Within r2SCAN + SOC, holes in Ca4MgF10 [I4/m] is found to have a S at carrier concentration 1e+18 cm⁻³ and T = 300 K of 741 uV/K, a S at carrier concentration 1e+19 cm⁻³ and T = 300 K of 542 uV/K, a S at carrier concentration 1e+20 cm⁻³ and T = 300 K of 346 uV/K and a S at carrier concentration 1e+21 cm⁻³ and T = 300 K of 160 uV/K. BiCuSeTe [R-3m, No. 166] was studied in r2SCAN+D3(BJ), where its hole eff. mass (directional harmonic avg.) equals 0.388 mₑ. Within r2SCAN+rVV10, calcium tin sulfide (Ca3Sn2S7) [P6_3, No. 173] (at 600 K) is found to have an intragrain lattice thermal conductivity along a for a grain size of 100 nm of 0.81 W/m·K, a b-axis lattice thermal conductivity of a single 100 nm grain of 0.81 W/m·K and a lattice thermal conductivity κ_L of an individual 100 nm crystallite along the c axis of 2.0 W/m·K. Within r2SCAN+rVV10, rubidium bismuth scandium telluride (Rb2BiScTe4) [P2/m, No. 10] is found to have a ΔE(VB1–VB2) of 0.00 eV. the Mo2N(101)/TiSi2(010) [Cmcm] interface was studied in r2SCAN+rVV10, where its work of separation per unit area equals 4.60 J/m², its minimum interfacial distance equals 2.33 Å and its contact potential equals -1.52 eV. intermetallic Mg2Fe3Al [R-3m, No. 166] was studied in DFT-r2SCAN, where its calculated E_g equals 0.0 eV. Within DFT-HSE06, TaRhSi [Pnma] is found to have a calculated E_g of 0.0 eV. Within DFT-r2SCAN, manganese palladium germanide (MnPdGe2) [P2_1, No. 4] is found to have a calculated E_g of 0.0 eV. Within DFT-r2SCAN, NaBS2 [R-3c, No. 167] is found to have a highest LO frequency of the IR-active modes of 946 1/cm. Sr2Rh4GaGe3 [P-4m2] was studied in DFT-r2SCAN, where its width of the energy range where the principal components of Re ε differ in sign equals 0.00 eV and its average interband dielectric loss factor ε″ over the 800–2500 nm band equals 42. Within DFT-r2SCAN, Sb3O4F [P2_1/c, No. 14] is found to have a shear modulus μ of 17 GPa and a Young's modulus of 42 GPa. CsRuS2 [C2/m] was studied in r2SCAN+rVV10, where its shortest Ru–S bond length equals 2.25 Å and its shortest Cs–S bond length equals 3.43 Å.